r²SCAN gives Mg2B2O5 in P1 a mean Bader charge (Mg) of 1.77 e, a mean Bader charge (B) of 2.43 e and a mean Bader charge (O) of -1.68 e.

r²SCAN gives cubic KLi4Pd3F12 in Im-3, no. 204 a colour CIELAB (L*) of 33, a colour CIELAB (a*) of 0.00, a colour CIELAB (b*) of -3 and a colour CIELAB (C*) of 3.

r2SCAN+rVV10 predicts that orthorhombic Hf10In3Sb3 in Fmm2, no. 42 has a formation energy of -0.45 eV per atom.

r2SCAN+rVV10 predicts that monoclinic C13H12O4 in P21, no. 4 has a shear modulus of 5.8 GPa, a Young's modulus of 15.2 GPa, a Poisson ratio of 0.31, a density of 1.51 g/cm³, a hydrostatic bulk modulus of 12.7 GPa and a universal anisotropy index of 1.4.

r2SCAN+rVV10 predicts that amorphous YSiLuHfOx (Y:Si:Lu:Hf = 41:22:21:16) (remark: a learned potential made the glass) has a Cahill-Pohl minimum thermal conductivity at 300 K of 0.89 W/(m K), a Cahill-Pohl minimum thermal conductivity at high temperature of 0.99 W/(m K), a longitudinal speed of sound of 4.93 km/s and a transverse speed of sound of 2.60 km/s.

r²SCAN gives tetragonal La4Y3 in I4/mmm, no. 139 a formation energy of 0.01 eV per atom.

LAK predicts that orthorhombic LuNiSi3 in Cmmm, no. 65 has a lattice constant a of 3.894 Å, a lattice constant b of 20.876 Å and a lattice constant c of 3.903 Å.

r2SCAN+rVV10 predicts that Fd-3m Ge(100) on P-4m2 Si3Ge(110) [diamond structure (100)], fit 2 has a work of separation of 2.77 J/m² and a shortest distance across of 2.38 Å.

r²SCAN predicts that trigonal BaRhSbO6 in P312, no. 149 (T = 300 K) has a lattice thermal conductivity (a) of 5.7 W/(m K), a lattice thermal conductivity (b) of 5.7 W/(m K) and a lattice thermal conductivity (c) of 2.8 W/(m K).

G0W0@r2SCAN gives cubic ScZn3 in Pm-3m, no. 221 a lifetime of electrons at 2 eV by G0W0 of 4.5 fs, an inelastic mean free path of electrons at 2 eV by G0W0 of 2.7 nm, an inelastic mean free path of electrons at 5 eV by G0W0 of 0.6 nm, a lifetime of holes at 2 eV by G0W0 of 3.8 fs and an inelastic mean free path of holes at 2 eV by G0W0 of 3.7 nm.

r2SCAN + SOC predicts that tetragonal ordered Hg0.5Cd0.5S in P-4m2, no. 115 (remark: The undoped crystal's own electrons and holes change the coefficient by 10 μV/K or more up to 10¹⁸ per cm³ at 600 K and up to 10¹⁹ at 900 K, and the second set's often at heavier doping and lower temperature too. Those values, of which some even have their sign reversed, hang on the gap, and on giving electrons and holes the same relaxation time. r2SCAN usually makes a gap too narrow. HSE06 gives these bands a gap of 1.22 eV) has a undoped Seebeck coefficient with scattering by density of states (600 K) of -479 μV/K and a undoped Seebeck coefficient with scattering by density of states (900 K) of -304 μV/K.

r2SCAN+rVV10 predicts that orthorhombic Ca2LaCuSe4 in Cmcm, no. 63 has an electrons per atom (filled shells, La 5d) of 1.8, an electrons per atom (filled shells, La 4f) of 0.2, a band centre from the valence band top (filled shells, La 4f) of -1.76 eV, an electrons per atom (filled shells, Cu 3d) of 9.8, a band centre from the valence band top (filled shells, Cu 3d) of -1.92 eV and an electrons per atom (filled shells, Se 4p) of 5.1.

r2SCAN + SOC gives electron carriers in tetragonal AgGaSiO4 in I-4, no. 82 a highest power factor over relaxation time (300 K) of 2.6 ×10¹⁰ W/(m K² s), a highest power factor over relaxation time (600 K) of 7.3 ×10¹⁰ W/(m K² s) and a highest power factor over relaxation time (900 K) of 13 ×10¹⁰ W/(m K² s).

r2SCAN+rVV10 shifted to the HSE06 gap predicts that monoclinic Na3CePu2Se6 in C2/m, no. 12 has a calculated onset above band gap of 0.00 eV, an onset of direct absorption at 10 per μm of 4.18 eV, a direct absorption at 589 nm of 0.00 per μm and an efficiency of an ideal solar cell 0.5 μm thick by direct absorption of 7.4 %.

r²SCAN gives the (0001) surface of hexagonal ZrFe6Ge6 in P6/mmm, no. 191 a work function of 5.13 eV.

r2SCAN+rVV10 gives K2GeTe4 in P21/c a formation energy of -0.65 eV per atom.

r2SCAN with HSE06 band edges predicts that a missing As atom in trigonal Sr3Mg2Cu2As4 in P-3m1, no. 164 (Wyckoff 2d, x = 1/3, y = 2/3, z = 0.61) has a unpaired electrons (charge +1) of 0.00 and a unpaired electrons (charge 0) of 1.

HSE06 predicts that tetragonal Cs4Pb3F10 in I4/mmm, no. 139 has a calculated least direct gap of 4.09 eV.

r2SCAN+rVV10 gives rhombohedral ordered CdTe0.5Se0.5 in R3m, no. 160 (T = 300 K) a median free path (heat carriers) of 77 nm, a median speed (heat carriers) of 1.6 km/s and a median lifetime (heat carriers) of 39 ps.

HSE06 gives a Hf-on-La substitution paired with a Si-on-La substitution in A-type lanthanum sesquioxide (remark: the host may rearrange around Hf_La–Si_La(+5)) a binding energy (positive if they attract) (Hf_La(+1) + Si_La(+1) + 3 h⁺ → Hf_La–Si_La(+5)) of 0.76 eV.

HSE06 + SOC gives orthorhombic BaSrMgAsP in Cmc21, no. 36 a undoped Seebeck coefficient (a, 900 K) of -648 μV/K, a undoped Seebeck coefficient (b, 900 K) of -222 μV/K and a undoped Seebeck coefficient (c, 900 K) of 110 μV/K.

r²SCAN predicts that Pr2ZrS5 in Pnma (remark: 4f levels left out) has a gap slope with pressure of -10.0 meV/GPa, a calculated gap slope with log volume of 0.79 eV, a calculated least direct gap slope with log volume of 0.79 eV and a hydrostatic bulk modulus of 79.2 GPa.

r²SCAN gives orthorhombic YGe2 in Cmmm, no. 65 an elastic constant (C55) of 57.8 GPa and an elastic constant (C66) of 24.3 GPa.

r²SCAN gives orthorhombic La5Pd6 in Cmmm, no. 65 an elastic constant (C44) of 14.0 GPa, an elastic constant (C55) of 25.0 GPa and an elastic constant (C66) of 16.3 GPa.